1. RaCuP₂O₇ in P1̄, No. 2: r2SCAN shifted to the HSE06 gap long-wavelength refractive index 1.67, high-frequency dielectric constant ε∞ 2.80, refractive index at a wavelength of 589 nm 1.69, long-wavelength birefringence 0.095, birefringence Δn at 589 nm 0.111, Abbe number 51
2. CsIn2NpI6 in R3: r2SCAN+rVV10 shifted to the HSE06 gap long-wavelength refractive index 2.05, high-frequency dielectric constant ε∞ 4.19, refractive index at a wavelength of 589 nm 2.15, long-wavelength birefringence 0.006, birefringence Δn at 589 nm 0.008, Abbe number 14
3. Cs₂Hg₂MnCl₄ in I4/mmm, No. 139: r2SCAN+rVV10 shifted to the HSE06 gap long-wavelength refractive index 2.05, high-frequency dielectric constant ε∞ 4.22, refractive index at a wavelength of 589 nm 2.19, long-wavelength birefringence 0.252, birefringence Δn at 589 nm 0.390, absorption threshold for vertical transitions at α = 1 μm⁻¹ 2.75 eV
4. C₁₄H₁₄CdO₈ in P1̄, No. 2: r2SCAN+rVV10 shifted to the HSE06 gap long-wavelength refractive index 1.79, high-frequency dielectric constant ε∞ 3.22, refractive index at a wavelength of 589 nm 1.85, long-wavelength birefringence 0.457, birefringence Δn at 589 nm 0.542, Abbe number 17
5. CeAgVO₅ in C2/c, No. 15: r2SCAN shifted to the HSE06 gap long-wavelength refractive index 2.07, high-frequency dielectric constant ε∞ 4.27, refractive index at a wavelength of 589 nm 2.16, long-wavelength birefringence 0.153, birefringence Δn at 589 nm 0.170, Abbe number 14
6. Hf2RuPdBi2 in I-42d: r2SCAN shifted to the HSE06 gap long-wavelength refractive index 4.43, high-frequency dielectric constant ε∞ 19.6, refractive index at a wavelength of 589 nm 5.17, long-wavelength birefringence 0.034, birefringence Δn at 589 nm 0.168, absorption threshold for vertical transitions at α = 1 μm⁻¹ 0.61 eV
7. C11H19NO in P-1: r2SCAN+rVV10 shifted to the HSE06 gap long-wavelength refractive index 1.66, high-frequency dielectric constant ε∞ 2.75, refractive index at a wavelength of 589 nm 1.69, long-wavelength birefringence 0.265, birefringence Δn at 589 nm 0.328, Abbe number 22
8. C₁₈H₂₀N₄O₄ in P1, No. 1: r2SCAN+rVV10 shifted to the HSE06 gap long-wavelength refractive index 1.84, high-frequency dielectric constant ε∞ 3.37, refractive index at a wavelength of 589 nm 1.96, long-wavelength birefringence 0.445, birefringence Δn at 589 nm 0.676, absorption threshold for vertical transitions at α = 1 μm⁻¹ 3.10 eV
9. Zn2Fe2OTe3 in P-4m2: r2SCAN shifted to the HSE06 gap long-wavelength refractive index 2.90, high-frequency dielectric constant ε∞ 8.43, refractive index at a wavelength of 589 nm 3.45, long-wavelength birefringence 0.054, birefringence Δn at 589 nm 0.355, absorption threshold for vertical transitions at α = 1 μm⁻¹ 1.61 eV
10. V₂O₃F₃ in P1, No. 1: r2SCAN+U shifted to the HSE06 gap long-wavelength refractive index 2.13, high-frequency dielectric constant ε∞ 4.56, refractive index at a wavelength of 589 nm 2.33, long-wavelength birefringence 0.678, birefringence Δn at 589 nm 0.888, Abbe number 4.9
11. KHg2FeCl8 in P-1: r2SCAN+U+rVV10 shifted to the HSE06 gap long-wavelength refractive index 1.94, high-frequency dielectric constant ε∞ 3.77, refractive index at a wavelength of 589 nm 2.03, long-wavelength birefringence 0.147, birefringence Δn at 589 nm 0.172, Abbe number 11
12. Ba₂PuTaO₆ in Fm3̄m, No. 225: r2SCAN shifted to the HSE06 gap long-wavelength refractive index 2.21, high-frequency dielectric constant ε∞ 4.90, refractive index at a wavelength of 589 nm 2.92, absorption threshold for vertical transitions at α = 1 μm⁻¹ 2.01 eV, calculated absorption onset relative to the band gap 0.05 eV, absorption threshold for vertical transitions at α = 10 μm⁻¹ 2.11 eV
13. CrPSe3S in C2/m: r2SCAN+rVV10 shifted to the HSE06 gap long-wavelength refractive index 2.91, high-frequency dielectric constant ε∞ 8.45, refractive index at a wavelength of 589 nm 3.66, long-wavelength birefringence 0.451, birefringence Δn at 589 nm 1.180, absorption threshold for vertical transitions at α = 1 μm⁻¹ 1.88 eV
14. BaMn(SO₄)₂ in C2/m, No. 12: r2SCAN+U shifted to the HSE06 gap long-wavelength refractive index 1.62, high-frequency dielectric constant ε∞ 2.63, refractive index at a wavelength of 589 nm 1.63, long-wavelength birefringence 0.031, birefringence Δn at 589 nm 0.032, Abbe number 71
15. Cs₂TlVBr₆ in Fm3̄m, No. 225: r2SCAN+U+rVV10 shifted to the HSE06 gap long-wavelength refractive index 1.97, high-frequency dielectric constant ε∞ 3.88, refractive index at a wavelength of 589 nm 2.08, absorption threshold for vertical transitions at α = 1 μm⁻¹ 2.47 eV, calculated absorption onset relative to the band gap 0.17 eV, absorption threshold for vertical transitions at α = 10 μm⁻¹ 3.54 eV
16. RbK₂InBr₄ in P2/m, No. 10: r2SCAN+rVV10 shifted to the HSE06 gap long-wavelength refractive index 1.79, high-frequency dielectric constant ε∞ 3.19, refractive index at a wavelength of 589 nm 1.84, long-wavelength birefringence 0.009, birefringence Δn at 589 nm 0.010, Abbe number 19
17. V2Fe3Ge2 in R3m: r2SCAN shifted to the HSE06 gap long-wavelength refractive index 5.12, high-frequency dielectric constant ε∞ 26.3, refractive index at a wavelength of 589 nm 6.84, long-wavelength birefringence 0.086, birefringence Δn at 589 nm 0.985, absorption threshold for vertical transitions at α = 1 μm⁻¹ 1.58 eV
18. AgMnAs2O7 in C2: r2SCAN+U shifted to the HSE06 gap long-wavelength refractive index 2.16, high-frequency dielectric constant ε∞ 4.65, refractive index at a wavelength of 589 nm 2.10, long-wavelength birefringence 0.291, birefringence Δn at 589 nm 0.276, absorption threshold for vertical transitions at α = 1 μm⁻¹ 1.88 eV
19. MnV₅O₁₂ in C2, No. 5: r2SCAN+U shifted to the HSE06 gap long-wavelength refractive index 2.72, high-frequency dielectric constant ε∞ 7.37, refractive index at a wavelength of 589 nm 1.78, long-wavelength birefringence 0.414, birefringence Δn at 589 nm 0.386, absorption threshold for vertical transitions at α = 1 μm⁻¹ 1.04 eV
20. Ba₃BiFe₂O₈ in P3̄m1, No. 164: r2SCAN+U shifted to the HSE06 gap long-wavelength refractive index 2.33, high-frequency dielectric constant ε∞ 5.41, refractive index at a wavelength of 589 nm 2.60, long-wavelength birefringence 0.162, birefringence Δn at 589 nm 0.059, absorption threshold for vertical transitions at α = 1 μm⁻¹ 1.74 eV
21. RbGe₂Br₅ in Cmcm, No. 63: r2SCAN+rVV10 shifted to the HSE06 gap long-wavelength refractive index 2.40, high-frequency dielectric constant ε∞ 5.77, refractive index at a wavelength of 589 nm 2.94, long-wavelength birefringence 0.574, birefringence Δn at 589 nm 1.544, absorption threshold for vertical transitions at α = 1 μm⁻¹ 2.22 eV
22. cesium hexachloroniobate(V) (CsNbCl₆) in C2/c, No. 15: r2SCAN+rVV10 shifted to the HSE06 gap long-wavelength refractive index 2.01, high-frequency dielectric constant ε∞ 4.06, refractive index at a wavelength of 589 nm 2.13, long-wavelength birefringence 0.018, birefringence Δn at 589 nm 0.030, Abbe number 10
23. Cs₂NbI₂Cl₄ in I4/mmm, No. 139: r2SCAN+rVV10 shifted to the HSE06 gap long-wavelength refractive index 2.00, high-frequency dielectric constant ε∞ 4.02, refractive index at a wavelength of 589 nm 1.86, long-wavelength birefringence 0.145, birefringence Δn at 589 nm 0.084, absorption threshold for vertical transitions at α = 1 μm⁻¹ 1.64 eV
24. CsC₃ON₃ in P2₁/c, No. 14: r2SCAN shifted to the HSE06 gap long-wavelength refractive index 1.71, high-frequency dielectric constant ε∞ 2.92, refractive index at a wavelength of 589 nm 1.75, long-wavelength birefringence 0.389, birefringence Δn at 589 nm 0.436, Abbe number 21
25. YScCr₂O₆ in R3, No. 146: r2SCAN+U shifted to the HSE06 gap long-wavelength refractive index 2.10, high-frequency dielectric constant ε∞ 4.39, refractive index at a wavelength of 589 nm 2.14, long-wavelength birefringence 0.041, birefringence Δn at 589 nm 0.043, Abbe number 34
26. Rb2(HTe)(SeH) in Pm: r2SCAN+rVV10 shifted to the HSE06 gap long-wavelength refractive index 1.81, high-frequency dielectric constant ε∞ 3.28, refractive index at a wavelength of 589 nm 1.88, long-wavelength birefringence 0.019, birefringence Δn at 589 nm 0.007, Abbe number 16
27. TlCoFeF6 in P-1: r2SCAN+U shifted to the HSE06 gap long-wavelength refractive index 1.63, high-frequency dielectric constant ε∞ 2.66, refractive index at a wavelength of 589 nm 1.67, long-wavelength birefringence 0.014, birefringence Δn at 589 nm 0.019, Abbe number 21
28. SmTbCF₂ in P3m1, No. 156: r2SCAN shifted to the HSE06 gap long-wavelength refractive index 2.55, high-frequency dielectric constant ε∞ 6.51, refractive index at a wavelength of 589 nm 3.15, long-wavelength birefringence 0.268, birefringence Δn at 589 nm 0.584, absorption threshold for vertical transitions at α = 1 μm⁻¹ 1.88 eV
29. dicalcium manganate (Ca₂MnO₄) in Cmce, No. 64: r2SCAN+U shifted to the HSE06 gap long-wavelength refractive index 2.20, high-frequency dielectric constant ε∞ 4.86, refractive index at a wavelength of 589 nm 2.33, long-wavelength birefringence 0.004, birefringence Δn at 589 nm 0.028, absorption threshold for vertical transitions at α = 1 μm⁻¹ 2.94 eV
30. K2Ir(NH3)Cl5 in Pnma: r2SCAN shifted to the HSE06 gap long-wavelength refractive index 1.74, high-frequency dielectric constant ε∞ 3.04, refractive index at a wavelength of 589 nm 1.77, long-wavelength birefringence 0.033, birefringence Δn at 589 nm 0.037, Abbe number 36
31. K₂CaI₂Cl₂ in I4/mmm, No. 139: r2SCAN shifted to the HSE06 gap+SOC long-wavelength refractive index 1.74, high-frequency dielectric constant ε∞ 3.02, refractive index at a wavelength of 589 nm 1.78, long-wavelength birefringence 0.037, birefringence Δn at 589 nm 0.043, Abbe number 28
32. CaY₂BiO₆ in R3, No. 146: r2SCAN shifted to the HSE06 gap long-wavelength refractive index 2.17, high-frequency dielectric constant ε∞ 4.73, refractive index at a wavelength of 589 nm 2.28, long-wavelength birefringence 0.054, birefringence Δn at 589 nm 0.217, absorption threshold for vertical transitions at α = 1 μm⁻¹ 1.34 eV